Simulation summary

Formula & Symmetry & Theory & Remark & Result \\
\hline
RhHgF$_6$ & R-3, No. 148 & r2SCAN & - & unit cell volume (hexagonal axes) 336.0 Å³; number of atoms in the cell 24 \\
CaMgV4O10 & Amm2 & HSE06 & - & unit cell volume 429.9 Å³; number of formula units Z 2 \\
RuNi$_2$Si$_3$ & Pmm2, No. 25 & r2SCAN & - & unit cell volume (6 atoms) 70.32 Å³ \\
GaZrSc & P4/nmm, No. 129 & r2SCAN & - & unit cell volume (6 atoms) 123.6 Å³ \\
alpha-LiSiON & - & r2SCAN & - & unit cell volume (Z = 4) 156.3 Å³; volume per atom 9.770 Å³ \\
Ni$_4$PtCoMn$_4$ & P4/m, No. 83 & CHGNet 0.3.0 (machine-learned potential) & not the ground state & unit cell volume 122.4 Å³; number of formula units Z 1 \\
cubic MoCaO$_3$ & - & PBEsol & - & unit cell volume 59.75 Å³; number of atoms in the cell 5 \\
Ti$_7$HfBa$_8$O$_{24}$ & I4mm, No. 107 & r2SCANh & - & unit cell volume (80 atoms) 1044 Å³; volume per atom 13.05 Å³ \\
CaZnAsP & C2/m & r2SCAN & - & unit cell volume 320.2 Å³; number of atoms in the cell 16; volume per atom 20.01 Å³ \\
HgMg$_2$SSe$_2$ & P3m1, No. 156 & PBEsol & - & unit cell volume 154.8 Å³; number of formula units Z 1; volume per atom 25.81 Å³ \\
AlGa$_4$Fe & I4/mcm, No. 140 & PBEsol & - & unit cell volume (24 atoms) 372.4 Å³ \\
Co$_7$Ti$_4$Ge$_6$ & Im-3m, No. 229 & r2SCAN & - & unit cell volume (Z = 2) 437.2 Å³; volume per atom 12.86 Å³ \\